Computed values

| Compound | Space group | System | Method | Result |
|---|---|---|---|---|
| Ba6Y2Al4O15 | P2/c | - | r2SCAN meta-GGA | average Bader volume per Ba atom 23.5 Å3; average Bader volume per Y atom 12.2 Å3; average Bader volume per Al atom 3.6 Å3; average Bader volume per O atom 16.4 Å3 |
| Ti2MoMn3 | P4/mmm | - | r2SCAN meta-GGA | small-sphere absorption in water over the 400–700 nm range 7.2 μm²/μm³; small-sphere absorption in water over the 700–1350 nm range 3.7 μm²/μm³ |
| BaAu4In2 | I4/mcm | - | r2SCAN meta-GGA | g(E_F) 0.44 per eV per atom |
| ScAg6Si2 | P4/mmm | - | r2SCAN meta-GGA | colour parameter L* 78; a* value 2; CIE 1976 b* coordinate -2; C* (CIELAB color) 3 |
| SrNbF6 | R-3m | - | r2SCAN meta-GGA | Curie point 0.50 K; magnetic transition temperature from mean-field theory (MFT) 0.69 K; Curie–Weiss θ 0.69 K; energy span of the magnon dispersion 0.55 meV; spin wave stiffness parameter D_sw 1.8 meV Å²; exchange stiffness parameter 0.00 pJ/m |
| Fe5CoPd4 | Pmmm | - | r²SCAN+rVV10 | magnetic moment 1.9 μ_B/atom |
| CrMnFe2 | P4mm | - | r2SCAN meta-GGA | 3d-projected electron count per Cr site in the occupied bands 5.1; band center ε_3d − E_F of occupied Cr states -2.75 eV; 3d-projected electron count per Mn site in the occupied bands 5.7; band center ε_3d − E_F of occupied Mn states -2.49 eV; 3d-projected electron count per Fe site in the occupied bands 6.8; band center ε_3d − E_F of occupied Fe states -2.56 eV |
| Ba3AlTe4Br | I4/mcm | V_Br⁰ | r²SCAN+rVV10 | change in total supercell magnetisation on introducing a vacancy 1 μB |